Computed values

At the r²SCAN with spin–orbit coupling level, monoclinic TiS3 (P21/m) (remark: The undoped crystal's own electrons and holes change the coefficient by 10 μV/K or more up to 10¹⁹ per cm³ at 600 K and up to 10¹⁹ at 900 K, and the second set's often at heavier doping and lower temperature too. Those values hang on the gap, and on giving electrons and holes the same relaxation time. r2SCAN usually makes a gap too narrow. HSE06 gives these bands a gap of 1.08 eV) shows an undoped Seebeck coefficient at 300 K in the density-of-states scattering model of -31 uV/K, an undoped Seebeck coefficient at 600 K in the density-of-states scattering model of 38 uV/K and an undoped Seebeck coefficient at 900 K in the density-of-states scattering model of 34 uV/K.

According to r²SCAN+U, Li8Mn3GeO9 (Cm) (remark: the magnetic order is undecided) has a magnetic moment of 0.24 μB per atom.